Calculated properties

ZrMg3 in Cmmm was studied in DFT-r2SCAN, where its volume of the conventional unit cell (8 atoms) equals 178.4 Å³.
Within DFT-r2SCAN, HgBiLiF6 in P-31c is found to have a unit cell volume of 261.2 Å³ and a number of formula units Z of 2.
Within DFT-PBEsol, RuFe3Y2Ge4 in C222 is found to have a unit cell volume (20 atoms) of 319.4 Å³.
Within MACE-MPA-0 (machine-learned potential), ScAu2O4 in I41/a is found to have a volume of the conventional unit cell (Z = 4) of 340.7 Å³.
Within r2SCAN+rVV10+SOC, Ni2RhTa in P4/mmm is found to have a conventional cell volume of 50.97 Å³, a number of formula units Z of 1 and a volume per atom of 12.74 Å³.
AlBa3Se4Cl in Pnma was studied in r2SCAN+rVV10, where its cell volume equals 1092 Å³ and its number of atoms in the cell equals 36.
WMo3P6SbAs in Cm was studied in HSE12s, where its volume of the unit cell equals 370.1 Å³, its number of atoms in the cell equals 24 and its volume per atom equals 15.42 Å³.
CuNb4Ge3 in I4/mcm was studied in DFT-r2SCAN, where its volume of the conventional unit cell equals 508.5 Å³ and its number of formula units Z equals 4.
Within DFT-r2SCAN, Sc4GeS3 in Cmmm is found to have a volume of the conventional unit cell of 297.8 Å³, a number of atoms in the cell of 16 and a volume per atom of 18.61 Å³.
Within r2SCAN+D3(BJ), GaBNAs in Amm2 is found to have a conventional cell volume (8 atoms) of 130.4 Å³.
Within PET-OMat-S (machine-learned potential), monoclinic Nb6C5 in C2/m is found to have a unit cell volume of 273.4 Å³ and a number of atoms in the cell of 22.
TiHfSrBaO6 in F-43m was studied in DFT-PBE, where its cell volume equals 544.9 Å³ and its number of formula units Z equals 4.
GaAl2Sb3 in Imm2 was studied in optB88-vdW, where its unit-cell volume equals 364.9 Å³ and its number of formula units Z equals 2.
Within r2SCAN+rVV10, Ni4Al3 in I4/mmm is found to have a unit cell volume of 164.8 Å³, a number of atoms in the cell of 14 and a volume per atom of 11.77 Å³.
Li3Mg2Zn2NbS8 in P-4 was studied in SCAN, where its cell volume (16 atoms) equals 339.7 Å³ and its volume per atom equals 21.23 Å³.
BaLaAuSn in F-43m was studied in DFT-PBE, where its cell volume equals 516.5 Å³ and its number of atoms in the cell equals 16.